Pd1 Pt1 Sn2 Zr2 [Pm] by r2SCAN shifted to the HSE06 gap → static refractive index n(0) 4.07, ε_inf 16.5, refractive index n (λ = 589 nm) 5.85, long-wavelength birefringence 0.002, optical birefringence at 589 nm 0.154, direct optical absorption onset E_onset at 1 μm⁻¹ 1.63 eV
V3Sn [Pm-3n] by r²SCAN → net spin moment 0.00 Bohr magnetons per atom
Rb2NaFeOF5 [I4mm] by r2SCAN+U → mean atomic volume 14.8 Å^3/atom
Ga1 La1 Mg1(10-10) surface [P-62m], outermost layer La, subsurface Ga by r²SCAN → vacuum work function 2.71 eV
Cl2 Cs3 N6 Rb1 [P4] by HSE06 → computed energy gap 5.28 eV
Ga6 Hf4 Ir7 [Im-3m] by r²SCAN → optical absorption per unit volume of a small spherical particle in water between 400 and 700 nm 7.0 μm²/μm³, optical absorption per unit volume of a small spherical particle in water between 700 and 1350 nm 3.5 μm²/μm³
As6 Sn2 Sr5 [Pbam], v(Sr) migration, ion charge: 2, path: the easiest by r2SCAN+rVV10 on a learned potential's paths → barrier height for migration 0.60 eV
Bi2 S4 Sn1 [Pnma] by r2SCAN+rVV10 → electron effective mass m_n* (density of states) 0.43 m₀, electron effective density of states (Nc) at 300 K 7.1e+18 per cm³, energy separation between the two lowest conduction bands 0.00 eV, m_h* 0.55 m₀, hole DOS mass m_dh 1.3 m₀, effective density of states in the valence band at 300 K 3.7e+19 per cm³
Cs2KTlF6 [Fm-3m] by r²SCAN → d_NN(Tl–F) 2.17 Å, d_NN(K–F) 2.53 Å, d_NN(Cs–F) 3.33 Å
TaRhCuGa [F-43m] by r²SCAN → energy above the convex hull 100 meV atom⁻¹, E_coh 5.39 eV atom⁻¹, crystal density 12.07 g/cm3, formation energy with SOC -0.352 eV atom⁻¹
Co1 Y3 Zn2 [P4/mmm] by r2SCAN+rVV10 (remark: doubtful) → electronic DOS in a window of about ±0.2 eV centered on the Fermi energy 0.635 states/eV per atom
Au1 P1 Sn3 [P2_1/m] by r2SCAN+rVV10 → spectral width of the hyperbolic regime 0.00 eV, mean imaginary part of the interband dielectric function from 800 to 2500 nm 42
Bi1 Cu2 O2 Pr1 Se2 [P4mm] by r²SCAN → E_f -1.42 eV atom⁻¹
As4 Cd2 Pb1 Si1 [I-4] by r2SCAN+rVV10 → valence-band hole effective mass within the ab plane 0.59 m₀, c-axis hole effective mass 0.44 m₀
Co3 Ni1 Sc6 Zn2 [I4mm] by r²SCAN (remark: doubtful) → isotropic shear modulus μ (Hill approximation) 54.29 GPa, E_VRH 136.2 GPa, frequency of the highest optical mode at Γ in the computed cell 276.4 cm⁻¹, E_mix (ref. Sc3Co2Zn and Sc3Ni2Zn, both P4/mmm) 0.668 meV atom⁻¹, Hill-averaged Poisson ratio 0.254, speed of sound (longitudinal, polycrystalline) 5.576 km s⁻¹
I4/mmm Pt2Si(100) on Cc BiScO3(010) by r2SCAN+rVV10 → closest atomic contact across the interface 1.68 Å
Ba1 Mo1 N2 O1 [C222_1] by HSE06 → computed energy gap 1.86 eV
Hf2 Nb1 Sn1 [P4/mmm] by r²SCAN → unscreened free-carrier plasma energy ħω_p 4.21 eV, first (lowest) plasmon energy 17.37 eV, solar absorptance α_s (opaque) 43 %, VLT (10 nm film) 21 %, spectral width of the hyperbolic regime 0.00 eV, mean imaginary part of the interband dielectric function from 800 to 2500 nm 33
YbPtIn [P-62m] by r²SCAN → wavelength at the reflectance minimum 530 nm, minimum reflectance of the dip 49 %
Al2 Te5 [C2/m], at 300 K by r2SCAN+rVV10 → cubic anharmonic force as a percentage of the harmonic force at classical thermal displacements 18, percentage of the inverse lifetime of heat-carrying phonons due to four-phonon collisions 12, percentage contribution of tunneling to thermal conductivity 2
BeZn4S5 [I-4m2], +1.2% biaxial strain in the (001) plane by HSE06 → minimum optical phonon frequency ω_min at the Γ point (imaginary modes negative) 73.36 cm⁻¹
Ga2 Ti2 Zr1 [P4/mbm] by r²SCAN → computed energy gap 0.00 eV
Cs4As2O5 [Cm] by r2SCAN+rVV10 → E_f -1.74 eV atom⁻¹
Zn4Ta2O9 [P-3c1], (0001) surface, ending in Zn over 3 O, from the bulk band edges by HSE06 → conduction band minimum below the vacuum level 2.22 eV